Simulation summary

Crystal & Symmetry & Theory & Density [g/cm³] & Energy above competing phases [meV/atom] & Cohesive energy [eV/atom] \\
\hline
MnW4(NO)(N3)23 & P1 & r2SCAN+rVV10 & 2.77 & 671 & 4.45 \\